Q: What does r2SCAN shifted to the HSE06 gap give for CsZnBe3F9 in P-6c2?
A: The RI (long-wavelength limit) is 1.38, the ε∞ is 1.91, the index of refraction at 589 nm is 1.39, the Δn(λ → ∞) is 0.002, the birefringence at 589 nm is 0.003 and the Abbe number (νd) is 120.

Q: What does r2SCAN meta-GGA give for Co5MnTi4 in P4/mmm, No. 123?
A: The Ti–Co nearest-neighbor distance is 2.52 angstrom and the Mn–Co nearest-neighbor distance is 2.56 angstrom.

Q: What does r2SCAN+rVV10 give for amorphous 52.1Al2O3·34.7SrO·13.2K2O (remark: a learned potential made the glass)?
A: The material density is 3.13 g/cc.

Task: estimate the r2SCAN meta-GGA result for IrMg2Rh2Zn5 in P4/mbm, No. 127.
Answer: interband ε2 at 3 eV 12 and interband ε2 at 5 eV 7.9

Q: What does r2SCAN+rVV10 give for SbTe4Ti in C2/m, No. 12?
A: The bulk modulus K is 32 GPa.

Task: estimate the r2SCAN meta-GGA result for Al4Pd2Rh in Cmmm, No. 65.
Answer: average Bader charge of Rh -2.70 e, average Bader charge of Pd -2.26 e and average Bader charge of Al 1.80 e

Task: estimate the r2SCAN+U result for F4InV in C2/c, No. 15.
Answer: elastic tensor component C11 66.5 GPa, elastic tensor component C12 17.7 GPa, elastic tensor component C13 24.3 GPa, elastic tensor component C22 56.3 GPa, elastic tensor component C23 27.2 GPa and elastic tensor component C33 49.1 GPa

Q: What does PBEsol+DMFT give for the (110) Fe4Pt5 surface in I4/mmm, No. 139 (film 5.7 angstroms in thickness)?
A: The largest lasting magnetic moment of any d shell in the paramagnetic regime is 2.961 Bohr magnetons and the largest instantaneous d-shell magnetic moment is 3.065 Bohr magnetons.